DFT results

SrPb$_2$NpO$_6$ (space group R3, No. 146)
functional: r2SCAN+U
mean Bader atomic volume of strontium: 16.6 Å3
mean Bader atomic volume of lead: 22.8 Å3
mean Bader atomic volume of neptunium: 14.2 Å3
mean Bader atomic volume of oxygen: 15.1 Å3

KAcTe$_4$ (space group P4/nbm, No. 125)
functional: r2SCAN+rVV10
shortest Te–Te distance: 2.79 Å
nearest-neighbour Ac–Te distance: 3.42 Å
nearest-neighbour K–Te distance: 3.63 Å

Y$_3$Ag$_2$Al$_9$ (space group Immm, No. 71)
functional: r2SCAN meta-GGA
Im ε$_{inter}$ at ħω = 3 eV: 20
Im ε$_{inter}$ at ħω = 5 eV: 6.5

K$_3$Ag$_3$As$_2$ (space group R$\bar{3}$m, No. 166), arsenic vacancy (V$_{As}$)
functional: r2SCAN+rVV10 with HSE06 band edges
300 K emission peak width (FWHM) for capture of a VBM hole by the 0 charge state: 0.23 eV